| formula | symmetry | theory | unit cell volume (Z = 2) [Å³] |
|---|---|---|---|
| Ga6N5P | Cm | r2SCAN meta-GGA | 304.7 |